Simulation summary

Q: What does PBE+D3(BJ) give for an ultrathin sheet of Bi1 Sb1 Te3 in P2/m (number of layers: 2)?
A: The cleavage energy Ecl is 0.45 J m⁻².

Task: estimate the MACE-MPA-0+D3(BJ) (machine-learned potential) result for an ultrathin sheet of Pt1 S4 Sn1 in P2/m (number of layers: 2).
Answer: cleavage energy Ecl 0.49 J m⁻²

Q: What does rev-vdW-DF2 give for an ultrathin sheet of boron nitride in P-6m2 (number of layers: 4)?
A: The cleavage energy Ecl is 0.39 J m⁻².

Q: What does rev-vdW-DF2 give for an ultrathin sheet of Cu1 O2 Sn1 in P4mm (1-layer)?
A: The cleavage energy Ecl is 0.25 J m⁻².

Q: What does PBE+D3(BJ) give for an ultrathin sheet of Nb1 S4 Se4 W3 in R3m (1-layer)?
A: The cleavage energy Ecl is 0.65 J m⁻².

Q: What does rev-vdW-DF2 give for an ultrathin sheet of α-germanium selenide in Pnma (number of layers: 2) (remark: doubtful)?
A: The cleavage energy Ecl is 0.47 J m⁻².

Q: What does PBE+D3(BJ) give for an ultrathin sheet of alpha-tin monoxide in P4/nmm (number of layers: 3)?
A: The cleavage energy Ecl is 0.57 J m⁻².

Task: estimate the PBE+D3(BJ) result for a sheet of 1T-SnSe2 in P-3m1 (1 layer).
Answer: cleavage energy Ecl 0.37 J m⁻²

Q: What does PBE+D3(BJ) give for a sheet of In4Se3S in C2/m (2 layers)?
A: The cleavage energy Ecl is 0.30 J m⁻².

Task: estimate the MACE-MPA-0+D3(BJ) (machine-learned potential) result for a sheet of InTe in R3m (1 layer).
Answer: cleavage energy Ecl 0.29 J m⁻²

Task: estimate the PBE+D3(BJ) result for an ultrathin sheet of beta-triniobium octabromide (1-layer).
Answer: cleavage energy Ecl 0.35 J m⁻²

Q: What does PBE+D3(BJ) give for an ultrathin sheet of Ga1 In1 Se2 in P3m1 (number of layers: 2)?
A: The cleavage energy Ecl is 0.31 J m⁻².

Task: estimate the PBE+D3(BJ) result for an ultrathin sheet of Hf1 Te10 Ti1 in Amm2 (1-layer).
Answer: cleavage energy Ecl 0.38 J m⁻²

Q: What does PBE+D3(BJ) give for a sheet of HfZrTaSe6 in Cm (1 layer)?
A: The cleavage energy Ecl is 0.51 J m⁻².

Q: What does r2SCAN+D3(BJ)-ATM give for an ultrathin sheet of S1 Te1 W1 in R3m (1-layer)?
A: The cleavage energy Ecl is 0.40 J m⁻².

Q: What does PBE+D3(BJ) give for a sheet of SnPtSe4 in C2/m (1 layer)?
A: The cleavage energy Ecl is 0.43 J m⁻².